With r²SCAN, we obtain for In2 O7 Si2 (No. 227) (temp. 300 K) a 50% thermal conductivity accumulation frequency of 90 cm-1 and a 90% thermal conductivity accumulation frequency of 523 cm-1.

With r²SCAN, we obtain for Pt3 S8 Ta2 (No. 55) (temp. 600 K) a 50% thermal conductivity accumulation frequency of 48 cm-1 and a 90% thermal conductivity accumulation frequency of 132 cm-1.

Calculations on CaRuO4 (Pbcn) (at 600 K) with r²SCAN yield a 50% thermal conductivity accumulation frequency of 66 cm-1 and a 90% thermal conductivity accumulation frequency of 266 cm-1.

Calculations on Ir1 Sb2 (No. 14) (temp. 300 K) with r²SCAN yield a 50% thermal conductivity accumulation frequency of 59 cm-1 and a 90% thermal conductivity accumulation frequency of 120 cm-1.

Calculations on Al1 O3 Sb1 (No. 148) (temp. 600 K) with r2SCAN+rVV10 yield a 50% thermal conductivity accumulation frequency of 52 cm-1 and a 90% thermal conductivity accumulation frequency of 223 cm-1.

With r²SCAN, we obtain for F6 Li2 Si1 (No. 150) (temp. 300 K) a 50% thermal conductivity accumulation frequency of 67 cm-1 and a 90% thermal conductivity accumulation frequency of 120 cm-1.

With r2SCAN+U, we obtain for CrOF3 (P41) (at 300 K) a 50% thermal conductivity accumulation frequency of 57 cm-1 and a 90% thermal conductivity accumulation frequency of 325 cm-1.

With r²SCAN, we obtain for Co1 Ge2 (No. 64) (temp. 300 K) a 50% thermal conductivity accumulation frequency of 73 cm-1 and a 90% thermal conductivity accumulation frequency of 175 cm-1.